Calculated properties

## TaCrNi [Amm2]
DFT (r2SCAN) results
DOS at EF with SOC: 0.90 per eV per atom
E_coh with spin-orbit coupling: 5.27 eV per atom

## Ni2RhPt8 [P-1]
DFT (r2SCAN) results
DOS at EF with SOC: 1.15 per eV per atom
E_coh with spin-orbit coupling: 5.10 eV per atom